Ca₄Bi₂S₇ [R3̄m, no. 166] by HSE06+D3 → cell volume V (hexagonal axes, Z = 3) 902.8 Å³, volume per atom 23.15 Å³
Sc2Zr3Sb3 [P63/mcm] by r²SCAN → cell volume V (16 atoms) 357.1 Å³
CsKPdH₄ [I4̄m2, no. 119] by HSE → cell volume V 315.8 Å³, number of formula units Z 2, volume per atom 22.56 Å³
BaSrSe₂O₆ [R3̄, no. 148] by HSE → cell volume V (hexagonal axes) 544.1 Å³, number of atoms in the cell 30, volume per atom 18.14 Å³